[r2SCAN meta-GGA] Zr3TiZn2 (P4/mmm, no. 123) (remark: metallic, and in good metals electrons carry most of the heat): bulk-to-shear modulus ratio = 2.95, P-wave velocity V_P = 4.84 km s⁻¹, transverse elastic wave velocity v_t = 2.34 km s⁻¹, average sound velocity = 2.63 km s⁻¹, Debye temperature θ_D = 292 K, κ_min = 0.74 W/(m·K)
[r2SCAN meta-GGA] SrCuZn2Al (Imm2, no. 44) (remark: metallic, and in good metals electrons carry most of the heat): bulk-to-shear modulus ratio = 2.15, P-wave velocity V_P = 4.37 km s⁻¹, transverse elastic wave velocity v_t = 2.34 km s⁻¹, average sound velocity = 2.62 km s⁻¹, Debye temperature θ_D = 289 K, κ_min = 0.69 W/(m·K)
[r²SCAN+U] elpasolite-type K2LiFeF6 (Fm-3m, no. 225): bulk-to-shear modulus ratio = 1.80, P-wave velocity V_P = 5.36 km s⁻¹, transverse elastic wave velocity v_t = 3.03 km s⁻¹, average sound velocity = 3.37 km s⁻¹, Debye temperature θ_D = 429 K, κ_min = 1.2 W/(m·K)
[r2SCAN meta-GGA] Nb6VCu (I4/mmm, no. 139) (remark: metallic, and in good metals electrons carry most of the heat): bulk-to-shear modulus ratio = 4.17, P-wave velocity V_P = 5.19 km s⁻¹, transverse elastic wave velocity v_t = 2.21 km s⁻¹, average sound velocity = 2.50 km s⁻¹, Debye temperature θ_D = 290 K, κ_min = 0.81 W/(m·K)
[r2SCAN meta-GGA] CoSbS2 (R-3m, no. 166) (remark: metallic, and in good metals electrons carry most of the heat): bulk-to-shear modulus ratio = 3.17, P-wave velocity V_P = 5.00 km s⁻¹, transverse elastic wave velocity v_t = 2.36 km s⁻¹, average sound velocity = 2.65 km s⁻¹, Debye temperature θ_D = 296 K, κ_min = 0.76 W/(m·K)
[r2SCAN meta-GGA] MgCr2Se4 (Fd-3m): bulk-to-shear modulus ratio = 2.46, P-wave velocity V_P = 4.80 km s⁻¹, transverse elastic wave velocity v_t = 2.46 km s⁻¹, average sound velocity = 2.76 km s⁻¹, Debye temperature θ_D = 293 K, κ_min = 0.69 W/(m·K)
[r²SCAN+U] KMnHP3O10 (P-1, no. 2): bulk-to-shear modulus ratio = 0.88, P-wave velocity V_P = 4.61 km s⁻¹, transverse elastic wave velocity v_t = 3.10 km s⁻¹, average sound velocity = 3.38 km s⁻¹, Debye temperature θ_D = 426 K, κ_min = 1.1 W/(m·K)
[r2SCAN meta-GGA] α-NbO(PO4): bulk-to-shear modulus ratio = 1.02, P-wave velocity V_P = 5.91 km s⁻¹, transverse elastic wave velocity v_t = 3.85 km s⁻¹, average sound velocity = 4.22 km s⁻¹, Debye temperature θ_D = 548 K, κ_min = 1.4 W/(m·K)
[r2SCAN meta-GGA] Cr2Ni3Rh3 (Pmmm, no. 47) (remark: metallic, and in good metals electrons carry most of the heat): bulk-to-shear modulus ratio = 1.69, P-wave velocity V_P = 6.07 km s⁻¹, transverse elastic wave velocity v_t = 3.49 km s⁻¹, average sound velocity = 3.87 km s⁻¹, Debye temperature θ_D = 498 K, κ_min = 1.4 W/(m·K)
[r2SCAN meta-GGA] SrPtN (P4/mmm) (remark: metallic, and in good metals electrons carry most of the heat): bulk-to-shear modulus ratio = 2.00, P-wave velocity V_P = 4.40 km s⁻¹, transverse elastic wave velocity v_t = 2.41 km s⁻¹, average sound velocity = 2.69 km s⁻¹, Debye temperature θ_D = 300 K, κ_min = 0.72 W/(m·K)